{"formula": "MgVP4O12", "sg": "C2/c", "xc": "DFT-HSE06", "remark": "the magnetic order is undecided", "net moment [μB/formula unit]": 3.00}
{"formula": "HgBeTe2", "sg": "I-42d", "xc": "HSE06+D3", "net moment [μB/formula unit]": 0.00}